Simulation summary

formula	symmetry	case	functional	remark	result
Rh2O3(II)-type Al2O3	-	substitutional sulfur on the oxygen site, 8d site (0.15, 0.39, 0.4)	DD-RSH-CAM	further charges may be stable	transition level above valence band (+4/+2) 2.52 eV; transition level below conduction band (+4/+2) 6.81 eV; transition level above valence band (+2/0) 3.14 eV; transition level below conduction band (+2/0) 6.19 eV
Ca2NF	No. 227	native nitrogen interstitial	r²SCAN with HSE06 band edges	-	transition level above valence band (-2/-3) 1.67 eV; transition level below conduction band (-2/-3) 1.33 eV
Ti3Sn7O20	No. 65	substitutional antimony on the tin site, Wyckoff position 4l (0, 0.5, 0.1)	r²SCAN with HSE06 band edges	-	transition level above valence band (+1/0) 3.10 eV; transition level below conduction band (+1/0) 0.61 eV
CsOH·3H2O	P21/c	interstitial Cu	r²SCAN+rVV10 with HSE06 band edges	further charges may be stable	transition level above valence band (+2/+1) 2.76 eV; transition level below conduction band (+2/+1) 3.75 eV; transition level above valence band (+1/-1) 5.19 eV; transition level below conduction band (+1/-1) 1.32 eV
InGaZnO4	No. 10	nitrogen-vacancy pair (N_{O}–V_{In}), ordered arrangement of the alloy atoms	PBE0	N_O–v_In(+4) may not be converged; N_O–v_In(+2) may not be converged	transition level above valence band (+4/+2) 1.36 eV
tetragonal Cu2CdGeSe4	-	substitutional magnesium on the copper site	r²SCAN with HSE06 band edges	further charges may be stable	transition level above valence band (+1/0) 0.84 eV; transition level below conduction band (+1/0) 0.01 eV
CdSiSb2	I-42d	interstitial Si	r²SCAN+rVV10 with HSE06 band edges	-	transition level above valence band (+2/0) 0.22 eV; transition level below conduction band (+2/0) 0.72 eV; transition level above valence band (0/-1) 0.74 eV; transition level below conduction band (0/-1) 0.20 eV; transition level above valence band (-1/-2) 0.74 eV; transition level below conduction band (-1/-2) 0.19 eV
Ga3O3(PO4)	No. 160	substitutional magnesium on the gallium site	HSE06	further charges may be stable	transition level above valence band (0/-1) 1.14 eV; transition level below conduction band (0/-1) 4.29 eV
LiSi2N3	No. 36	native nitrogen interstitial	HSE06	further charges may be stable	transition level above valence band (+2/+1) 0.78 eV; transition level below conduction band (+2/+1) 5.72 eV; transition level above valence band (+1/0) 2.55 eV; transition level below conduction band (+1/0) 3.95 eV; transition level above valence band (0/-1) 2.72 eV; transition level below conduction band (0/-1) 3.78 eV
spinel Y2MgS4	-	sulfur vacancy	r²SCAN with HSE06 band edges	further charges may be stable	transition level above valence band (+2/+1) 2.20 eV; transition level below conduction band (+2/+1) 0.58 eV; transition level above valence band (+1/0) 2.72 eV; transition level below conduction band (+1/0) 0.06 eV
wurtzite ZnO	P63mc	Cu on Zn's site next to S on O's site	r2SCAN	Cu_Zn–S_O(+4) may not be converged; Cu_Zn–S_O can rearrange into a lower defect	transition level above valence band (+4/+2) -0.72 eV
KBi2CuS4	No. 36	sulfur vacancy, at (0, 0.43, 0.01), Wyckoff 4a	r²SCAN with HSE06 band edges	further charges may be stable	transition level above valence band (+2/0) 1.09 eV; transition level below conduction band (+2/0) 0.41 eV
γ-BiB3O6	-	boron vacancy, site multiplicity 4, Wyckoff letter e, coordinates 0.32 0.66 0.79	r²SCAN with HSE06 band edges	-	transition level above valence band (+3/+1) 0.77 eV; transition level below conduction band (+3/+1) 4.16 eV; transition level above valence band (+1/0) 1.48 eV; transition level below conduction band (+1/0) 3.45 eV
Mg5CdS6	No. 12	cadmium-on-sulfur antisite defect, lattice site 4i, frac. coords [0.24, 0, 0.76]	HSE06	further charges may be stable	transition level above valence band (+2/+1) 2.43 eV; transition level below conduction band (+2/+1) 0.64 eV; transition level above valence band (+1/0) 2.65 eV; transition level below conduction band (+1/0) 0.42 eV; transition level above valence band (0/-1) 2.92 eV; transition level below conduction band (0/-1) 0.15 eV
alpha-Bi2O2(SeO3)	No. 39	lithium at an interstitial site	r²SCAN+rVV10 with HSE06 band edges	further charges may be stable	transition level above valence band (+1/0) 3.18 eV; transition level below conduction band (+1/0) 0.88 eV
Sr2Bi2O5	No. 11	substitutional lead on the bismuth site, site multiplicity 2, Wyckoff letter e, coordinates 0.62 0.25 0.04	r²SCAN with HSE06 band edges	further charges may be stable	transition level above valence band (0/-1) 1.41 eV; transition level below conduction band (0/-1) 1.80 eV
YAl7N8	Cm	Al on N's site, site 2a at 0.7 0 0.01	DD-RSH-CAM	-	transition level above valence band (0/-1) 3.58 eV; transition level below conduction band (0/-1) 1.65 eV; transition level above valence band (-1/-2) 4.06 eV; transition level below conduction band (-1/-2) 1.17 eV
BN	F-43m	C on B's site next to a vacancy of N	PBE0	C_B–v_N can rearrange into a lower defect; at or just beyond a band edge in HSE06	transition level above valence band (+3/+2) 0.26 eV; transition level below conduction band (+3/+2) 6.30 eV
CdGa4Sb4Se	No. 160	substitutional lithium on the cadmium site	HSE06	-	transition level above valence band (0/-1) 0.03 eV; transition level below conduction band (0/-1) 0.77 eV
ZrF4	P21/c	Nb on Zr's site	HSE06	-	transition level above valence band (+1/0) 4.92 eV; transition level below conduction band (+1/0) 2.92 eV
ZrOS	No. 198	substitutional fluorine on the oxygen site	HSE06	further charges may be stable	transition level above valence band (+1/0) 3.35 eV; transition level below conduction band (+1/0) 0.19 eV
wurtzite GaN	No. 186	cadmium-phosphorus pair (Cd_{Ga}–P_{N})	HSE06	Cd_Ga–P_N can rearrange into a lower defect	transition level above valence band (0/-1) 1.28 eV; transition level below conduction band (0/-1) 1.91 eV
SrZr4(AsO4)6	No. 148	oxygen vacancy, 18f site, fractional coordinates 0.01, 0.18, 0.09	r²SCAN with HSE06 band edges	further charges may be stable	transition level above valence band (+2/0) 2.59 eV; transition level below conduction band (+2/0) 3.81 eV
NbSe2Cl2	P-1	O on Cl's site, site 2i at 0.16 0.99 0.78	r²SCAN+rVV10 with HSE06 band edges	-	transition level above valence band (0/-1) 1.30 eV; transition level below conduction band (0/-1) 0.58 eV
Y2Mo3O12	No. 113	molybdenum-on-yttrium antisite defect	r²SCAN with HSE06 band edges	-	transition level above valence band (0/-1) 4.80 eV; transition level below conduction band (0/-1) 0.22 eV
Au2(SeO3)2(SeO4)	No. 36	substitutional sulfur on the oxygen site, Wyckoff site 8b, x = 0.08, y = 0.04, z = 0.18	r²SCAN+rVV10 with HSE06 band edges	-	transition level above valence band (+1/0) 0.89 eV; transition level below conduction band (+1/0) 1.78 eV
alpha-Tb2S3	-	substitutional calcium on the terbium site, on the 4c site with fractional coordinates (0.19, 0.25, 0.5)	HSE06	4f levels left out	transition level above valence band (+1/-1) 0.30 eV; transition level below conduction band (+1/-1) 1.02 eV
AgAl3As2Se2	No. 115	arsenic vacancy	r²SCAN with HSE06 band edges	further charges may be stable	transition level above valence band (+1/-1) 1.11 eV; transition level below conduction band (+1/-1) 0.95 eV; transition level above valence band (-1/-3) 2.01 eV; transition level below conduction band (-1/-3) 0.06 eV
double perovskite Cs2NaErCl6	-	native erbium interstitial	r²SCAN+rVV10 with HSE06 band edges	4f levels left out	transition level above valence band (+1/0) 5.41 eV; transition level below conduction band (+1/0) 1.30 eV
2H-ZnS	-	substitutional fluorine on the sulfur site	r²SCAN with HSE06 band edges	further charges may be stable	transition level above valence band (+1/-1) 2.55 eV; transition level below conduction band (+1/-1) 0.89 eV
CuAu-ordered GaAs0.5P0.5	-	native phosphorus interstitial	r²SCAN with HSE06 band edges	-	transition level above valence band (0/-1) 1.00 eV; transition level below conduction band (0/-1) 0.89 eV
amorphous hafnium-oxygen (33.3 at.% Hf and 66.7 at.% O)	-	substitutional thallium on the hafnium site, mean value for the sites sampled	HSE06	this method failed its lab check; a learned potential made the glass; the carrier often lies away from the defect	transition level above valence band (0/-1) 1.10 eV; transition level below conduction band (0/-1) 4.51 eV